Computed values

Compound  Space group  Theory  r2SCAN+U BTE phonon MFP at 50% thermal conductivity accumulation at room temperature [nm]  r2SCAN+U BTE 4ph share of heat-carrying phonon scattering at room temperature [%]
orthorhombic ScCrO₄  Cmm2, #35  r2SCAN+U  8.8  10.1
triclinic Co₂As₂O₅  P-1, #2  r2SCAN+U  38.5  14.8